Within DFT-r2SCAN, CdGaAlSiP4 (I-4) is found to have a total magnetization per formula unit of 0.00 μB.
Within r2SCAN+D4, hexagonal PTeCl (P6$_{3}$mc) is found to have a magnetic moment of 0.00 μB/formula unit.
Within DFT-r2SCAN, CaCuH (R-3m) is found to have a magnetic moment of 0.00 μB/formula unit.
Within DFT-PBEsol, monoclinic Ga$_{2}$Te$_{3}$ (digallium tritelluride) (Cc) is found to have a magnetic moment per formula unit of 0.00 μB.